Calculated properties

Task: estimate the r²SCAN+rVV10 with HSE06 band edges result for HfI4 [C2/c] (remark: only lower bounds).
Answer: p-type pinning level above the valence band edge -0.32 eV and depth of the n-type pinning level below E$_C$ -0.78 eV